Calculations on orthorhombic ordered CdTe0.75Se0.25 (space group Pmm2, orthorhombic) with r2SCAN+rVV10 yield a 50 K vibrational entropy of 21.0 J/(mol K), a 100 K vibrational entropy of 44.0 J/(mol K), a 200 K vibrational entropy of 74.6 J/(mol K), a 298 K vibrational entropy of 93.8 J/(mol K), a 600 K vibrational entropy of 128.0 J/(mol K) and a 1000 K vibrational entropy of 153.4 J/(mol K).

Calculations on tetragonal cobalt digermanide (CoGe2) (space group I4/mcm, tetragonal) with DFT (r2SCAN) yield a 50 K vibrational entropy of 7.8 J/(mol K), a 100 K vibrational entropy of 30.9 J/(mol K), a 200 K vibrational entropy of 71.1 J/(mol K), a 298 K vibrational entropy of 98.4 J/(mol K), a 600 K vibrational entropy of 149.1 J/(mol K) and a 1000 K vibrational entropy of 186.9 J/(mol K).

Calculations on triclinic CaVF6 (space group P-1, triclinic) with r2SCAN+U yield a 50 K vibrational entropy of 24.8 J/(mol K), a 100 K vibrational entropy of 67.2 J/(mol K), a 200 K vibrational entropy of 145.6 J/(mol K), a 298 K vibrational entropy of 207.2 J/(mol K), a 600 K vibrational entropy of 332.8 J/(mol K) and a 1000 K vibrational entropy of 431.2 J/(mol K).

With DFT (r2SCAN), we obtain for Sr2ScSbO6 (space group P21/c) a 50 K vibrational entropy of 14 J/(mol K), a 100 K vibrational entropy of 55 J/(mol K), a 200 K vibrational entropy of 143 J/(mol K), a 298 K vibrational entropy of 215 J/(mol K), a 600 K vibrational entropy of 368 J/(mol K) and a 1000 K vibrational entropy of 491 J/(mol K).

Calculations on NASICON-type SrZr4(PO4)6 with DFT (r2SCAN) yield a 50 K vibrational entropy of 56 J/(mol K), a 100 K vibrational entropy of 175 J/(mol K), a 200 K vibrational entropy of 416 J/(mol K), a 298 K vibrational entropy of 620 J/(mol K), a 600 K vibrational entropy of 1088 J/(mol K) and a 1000 K vibrational entropy of 1494 J/(mol K).

Calculations on rhombohedral AuInS2 (space group R-3m, rhombohedral) with DFT (r2SCAN) yield a 50 K vibrational entropy of 27.2 J/(mol K), a 100 K vibrational entropy of 59.6 J/(mol K), a 200 K vibrational entropy of 109.6 J/(mol K), a 298 K vibrational entropy of 144.4 J/(mol K), a 600 K vibrational entropy of 210.8 J/(mol K) and a 1000 K vibrational entropy of 261.2 J/(mol K).

With DFT (r2SCAN), we obtain for tetragonal EuFe2P2 (space group I4/mmm, tetragonal) a 50 K vibrational entropy of 14.0 J/(mol K), a 100 K vibrational entropy of 46.0 J/(mol K), a 200 K vibrational entropy of 103.5 J/(mol K), a 298 K vibrational entropy of 145.5 J/(mol K), a 600 K vibrational entropy of 228.0 J/(mol K) and a 1000 K vibrational entropy of 290.5 J/(mol K).

With r2SCAN+rVV10, we obtain for tetragonal YAgTe2 (space group P-42_1m, tetragonal) a 50 K vibrational entropy of 37.2 J/(mol K), a 100 K vibrational entropy of 85.2 J/(mol K), a 200 K vibrational entropy of 147.6 J/(mol K), a 298 K vibrational entropy of 186.0 J/(mol K), a 600 K vibrational entropy of 254.8 J/(mol K) and a 1000 K vibrational entropy of 305.6 J/(mol K).

With r2SCAN+rVV10, we obtain for β-rhenium(IV) chloride (ReCl4) a 50 K vibrational entropy of 23.0 J/(mol K), a 100 K vibrational entropy of 59.5 J/(mol K), a 200 K vibrational entropy of 120.5 J/(mol K), a 298 K vibrational entropy of 164.0 J/(mol K), a 600 K vibrational entropy of 246.5 J/(mol K) and a 1000 K vibrational entropy of 309.5 J/(mol K).

Calculations on tetragonal Sr2YMn3O8 (space group P4/mmm, tetragonal) with r2SCAN+U yield a 50 K vibrational entropy of 17 J/(mol K), a 100 K vibrational entropy of 73 J/(mol K), a 200 K vibrational entropy of 197 J/(mol K), a 298 K vibrational entropy of 302 J/(mol K), a 600 K vibrational entropy of 522 J/(mol K) and a 1000 K vibrational entropy of 694 J/(mol K).

With r2SCAN+rVV10, we obtain for orthorhombic SrLaAuSe2S (space group Cmcm, orthorhombic) a 50 K vibrational entropy of 48.6 J/(mol K), a 100 K vibrational entropy of 112.2 J/(mol K), a 200 K vibrational entropy of 200.4 J/(mol K), a 298 K vibrational entropy of 257.4 J/(mol K), a 600 K vibrational entropy of 360.0 J/(mol K) and a 1000 K vibrational entropy of 435.6 J/(mol K).

With r2SCAN+rVV10, we obtain for rhombohedral CaLaAsSe (space group R3m, rhombohedral) a 50 K vibrational entropy of 16.0 J/(mol K), a 100 K vibrational entropy of 53.6 J/(mol K), a 200 K vibrational entropy of 111.6 J/(mol K), a 298 K vibrational entropy of 148.8 J/(mol K), a 600 K vibrational entropy of 217.2 J/(mol K) and a 1000 K vibrational entropy of 268.0 J/(mol K).

With r2SCAN+rVV10, we obtain for β-hafnium chloronitride (HfNCl) a 50 K vibrational entropy of 4.8 J/(mol K), a 100 K vibrational entropy of 19.8 J/(mol K), a 200 K vibrational entropy of 48.3 J/(mol K), a 298 K vibrational entropy of 70.5 J/(mol K), a 600 K vibrational entropy of 116.4 J/(mol K) and a 1000 K vibrational entropy of 153.0 J/(mol K).

With DFT (r2SCAN), we obtain for monoclinic Ca5Pt2 (space group C2/c, monoclinic) a 50 K vibrational entropy of 44.8 J/(mol K), a 100 K vibrational entropy of 116.9 J/(mol K), a 200 K vibrational entropy of 219.1 J/(mol K), a 298 K vibrational entropy of 285.6 J/(mol K), a 600 K vibrational entropy of 405.3 J/(mol K) and a 1000 K vibrational entropy of 493.5 J/(mol K).

Calculations on body-centered cubic elemental sodium (Na) with DFT (r2SCAN) yield a 50 K vibrational entropy of 9.5 J/(mol K), a 100 K vibrational entropy of 22.4 J/(mol K), a 200 K vibrational entropy of 38.3 J/(mol K), a 298 K vibrational entropy of 48.0 J/(mol K), a 600 K vibrational entropy of 65.3 J/(mol K) and a 1000 K vibrational entropy of 78.0 J/(mol K). Experimentally, it has a standard entropy of 51.47 J/(mol K) (298 K).

Calculations on monoclinic SrRh2(SeO3)4 (space group P2/m, monoclinic) with DFT (r2SCAN) yield a 50 K vibrational entropy of 30 J/(mol K), a 100 K vibrational entropy of 104 J/(mol K), a 200 K vibrational entropy of 258 J/(mol K), a 298 K vibrational entropy of 386 J/(mol K), a 600 K vibrational entropy of 665 J/(mol K) and a 1000 K vibrational entropy of 895 J/(mol K).

Calculations on orthorhombic LaZn2 (space group Imma, orthorhombic) with DFT (r2SCAN) yield a 50 K vibrational entropy of 20.1 J/(mol K), a 100 K vibrational entropy of 54.3 J/(mol K), a 200 K vibrational entropy of 100.5 J/(mol K), a 298 K vibrational entropy of 129.3 J/(mol K), a 600 K vibrational entropy of 180.9 J/(mol K) and a 1000 K vibrational entropy of 219.0 J/(mol K).

Calculations on hexagonal LuGaO3 (space group P6_3cm, hexagonal) with DFT (r2SCAN) yield a 50 K vibrational entropy of 5.5 J/(mol K), a 100 K vibrational entropy of 23.0 J/(mol K), a 200 K vibrational entropy of 62.0 J/(mol K), a 298 K vibrational entropy of 97.0 J/(mol K), a 600 K vibrational entropy of 172.5 J/(mol K) and a 1000 K vibrational entropy of 233.5 J/(mol K).

With DFT (r2SCAN), we obtain for orthorhombic BaSi2B2O8 (space group Pnma, orthorhombic) a 50 K vibrational entropy of 12 J/(mol K), a 100 K vibrational entropy of 43 J/(mol K), a 200 K vibrational entropy of 110 J/(mol K), a 298 K vibrational entropy of 174 J/(mol K), a 600 K vibrational entropy of 335 J/(mol K) and a 1000 K vibrational entropy of 482 J/(mol K).

Calculations on ZrP2S7 (space group Fddd) with r2SCAN+rVV10 yield a 50 K vibrational entropy of 23 J/(mol K), a 100 K vibrational entropy of 74 J/(mol K), a 200 K vibrational entropy of 173 J/(mol K), a 298 K vibrational entropy of 251 J/(mol K), a 600 K vibrational entropy of 409 J/(mol K) and a 1000 K vibrational entropy of 533 J/(mol K).

With r2SCAN+rVV10, we obtain for monoclinic Rb2Si2S5 (space group C2/c, monoclinic) a 50 K vibrational entropy of 46.8 J/(mol K), a 100 K vibrational entropy of 113.4 J/(mol K), a 200 K vibrational entropy of 214.2 J/(mol K), a 298 K vibrational entropy of 287.1 J/(mol K), a 600 K vibrational entropy of 431.1 J/(mol K) and a 1000 K vibrational entropy of 542.7 J/(mol K).

Calculations on tetragonal Ag2GaAlS4 (space group I-4, tetragonal) with DFT (r2SCAN) yield a 50 K vibrational entropy of 44.8 J/(mol K), a 100 K vibrational entropy of 101.6 J/(mol K), a 200 K vibrational entropy of 194.4 J/(mol K), a 298 K vibrational entropy of 261.6 J/(mol K), a 600 K vibrational entropy of 392.8 J/(mol K) and a 1000 K vibrational entropy of 492.8 J/(mol K).

Calculations on orthorhombic BaP (space group Pbca, orthorhombic) with r2SCAN+rVV10 yield a 50 K vibrational entropy of 12.4 J/(mol K), a 100 K vibrational entropy of 31.6 J/(mol K), a 200 K vibrational entropy of 59.6 J/(mol K), a 298 K vibrational entropy of 77.8 J/(mol K), a 600 K vibrational entropy of 111.6 J/(mol K) and a 1000 K vibrational entropy of 136.8 J/(mol K).

Calculations on orthorhombic RbSF5 (space group Pnma, orthorhombic) with DFT (r2SCAN) yield a 50 K vibrational entropy of 38.5 J/(mol K), a 100 K vibrational entropy of 84.7 J/(mol K), a 200 K vibrational entropy of 155.4 J/(mol K), a 298 K vibrational entropy of 207.9 J/(mol K), a 600 K vibrational entropy of 317.1 J/(mol K) and a 1000 K vibrational entropy of 403.2 J/(mol K).

With r2SCAN+rVV10, we obtain for monoclinic V3WSe8 (space group Cm, monoclinic) a 50 K vibrational entropy of 32 J/(mol K), a 100 K vibrational entropy of 113 J/(mol K), a 200 K vibrational entropy of 262 J/(mol K), a 298 K vibrational entropy of 367 J/(mol K), a 600 K vibrational entropy of 568 J/(mol K) and a 1000 K vibrational entropy of 719 J/(mol K).

Calculations on rhombohedral Sr6BiFe(BO3)6 (space group R-3, rhombohedral) with r2SCAN+U yield a 50 K vibrational entropy of 51 J/(mol K), a 100 K vibrational entropy of 182 J/(mol K), a 200 K vibrational entropy of 435 J/(mol K), a 298 K vibrational entropy of 634 J/(mol K), a 600 K vibrational entropy of 1072 J/(mol K) and a 1000 K vibrational entropy of 1443 J/(mol K).

With r2SCAN+rVV10, we obtain for hexagonal WMo3Te2S6 (space group P-6m2, hexagonal) a 50 K vibrational entropy of 22 J/(mol K), a 100 K vibrational entropy of 79 J/(mol K), a 200 K vibrational entropy of 202 J/(mol K), a 298 K vibrational entropy of 299 J/(mol K), a 600 K vibrational entropy of 493 J/(mol K) and a 1000 K vibrational entropy of 643 J/(mol K).

With DFT (r2SCAN), we obtain for monoclinic Ba2SnOF6 (space group Cc, monoclinic) a 50 K vibrational entropy of 30 J/(mol K), a 100 K vibrational entropy of 94 J/(mol K), a 200 K vibrational entropy of 206 J/(mol K), a 298 K vibrational entropy of 289 J/(mol K), a 600 K vibrational entropy of 450 J/(mol K) and a 1000 K vibrational entropy of 574 J/(mol K).

Calculations on tetragonal AlCrGeO6 (space group P4_2nm, tetragonal) with r2SCAN+U yield a 50 K vibrational entropy of 2.7 J/(mol K), a 100 K vibrational entropy of 16.2 J/(mol K), a 200 K vibrational entropy of 64.8 J/(mol K), a 298 K vibrational entropy of 117.9 J/(mol K), a 600 K vibrational entropy of 244.8 J/(mol K) and a 1000 K vibrational entropy of 351.9 J/(mol K).

Calculations on AgSCN (space group C2/c) with DFT (r2SCAN) yield a 50 K vibrational entropy of 27.6 J/(mol K), a 100 K vibrational entropy of 56.8 J/(mol K), a 200 K vibrational entropy of 98.8 J/(mol K), a 298 K vibrational entropy of 128.8 J/(mol K), a 600 K vibrational entropy of 187.2 J/(mol K) and a 1000 K vibrational entropy of 233.6 J/(mol K). Measurements on it find a standard entropy of 31.3 cal/(mol K) (thiocyanate, 298 K).

With r2SCAN+rVV10, we obtain for tetragonal CuHg2GaSe4 (space group I-42m, tetragonal) a 50 K vibrational entropy of 74.4 J/(mol K), a 100 K vibrational entropy of 155.2 J/(mol K), a 200 K vibrational entropy of 271.2 J/(mol K), a 298 K vibrational entropy of 346.4 J/(mol K), a 600 K vibrational entropy of 482.4 J/(mol K) and a 1000 K vibrational entropy of 584.0 J/(mol K).

With DFT (r2SCAN), we obtain for rhombohedral Hf8C5N3 (space group R-3m, rhombohedral) a 50 K vibrational entropy of 21 J/(mol K), a 100 K vibrational entropy of 90 J/(mol K), a 200 K vibrational entropy of 222 J/(mol K), a 298 K vibrational entropy of 333 J/(mol K), a 600 K vibrational entropy of 573 J/(mol K) and a 1000 K vibrational entropy of 766 J/(mol K).